DFT results

crystal  space group  system  method  remark  result
B19 NbPt  -  +0.8% uniaxial strain along [001]  PBEsol  -  min. optical phonon freq. at Γ (imag. as negative) 92.77 cm-1
GaInS$_{3}$  Cmc2$_{1}$, orthorhombic  -1% uniaxial strain along [100]  r²SCAN+D3(BJ)  -  min. optical phonon freq. at Γ (imag. as negative) 42.55 cm-1
GeSi$_{4}$Sn$_{3}$  Cmm2, orthorhombic  +3% biaxial strain in the (001) plane  PET-MAD-S 1.6 (machine-learned potential)  -  min. optical phonon freq. at Γ (imag. as negative) 67.89 cm-1
In2O3  Pbcn  +3% biaxial strain in the (010) plane, other dimensions held  PBEsol  -  min. optical phonon freq. at Γ (imag. as negative) 88.66 cm-1
AlLa$_{3}$Li$_{3}$Mg$_{2}$Y$_{3}$  Imm2, orthorhombic  on the lattice of La3Y3Zn3Mg2Al  r2SCAN  -  min. optical phonon freq. at Γ (imag. as negative) 43.93 cm-1
Na$_{2}$Sb$_{2}$Th  P-3m1, trigonal  -  PBEsol  -  min. optical phonon freq. at Γ (imag. as negative) 93.02 cm-1
La$_{3}$LuO$_{9}$Y$_{2}$  P3m1, trigonal  -  MACE-MPA-0+D3(BJ) (machine-learned potential)  -  min. optical phonon freq. at Γ (imag. as negative) 45.55 cm-1
EuMnSbF  Pmmn  at 1.5 GPa  PBEsol  -  min. optical phonon freq. at Γ (imag. as negative) 59.39 cm-1
Sc2NiAs  Amm2  -2% biaxial strain in the (001) plane  r2SCAN  -  min. optical phonon freq. at Γ (imag. as negative) 138.5 cm-1
CdPtSn  F-43m  -  PBEsol  -  min. optical phonon freq. at Γ (imag. as negative) 135.6 cm-1; λ$_{e}$-ph 0.369; electronic mean free path ℓ at 300 K 13.28 nm
C$_{4}$CrNb$_{3}$  Pm-3m, cubic  -2% biaxial strain in the (001) plane  HSE06  -  min. optical phonon freq. at Γ (imag. as negative) 200.8 cm-1
AlGaNP  R3m, rhombohedral  -  r2SCAN  -  min. optical phonon freq. at Γ (imag. as negative) 127.5 cm-1
ZnZr$_{2}$  I4/mmm, tetragonal  -  HSE06  -  min. optical phonon freq. at Γ (imag. as negative) 159.5 cm-1
lead(II) telluride  P6$_{3}$/mmc, hexagonal  +0.8% uniaxial strain along [11-20]  LDA  doubtful: the smearing may have much effect on the result  min. optical phonon freq. at Γ (imag. as negative) 45.05 cm-1
Al$_{2}$PtRu$_{2}$Ti  Cmmm, orthorhombic  -  optPBE-vdW  -  min. optical phonon freq. at Γ (imag. as negative) 105.8 cm-1
Cu$_{3}$S$_{2}$TaTe$_{2}$  Cmm2, orthorhombic  +1.5% uniaxial strain along [010]  r2SCAN  -  min. optical phonon freq. at Γ (imag. as negative) 69.26 cm-1; orientationally averaged electronic relative permittivity ε$_{r}$,∞ 7.150; isotropically averaged refractive index n(λ → ∞) 2.674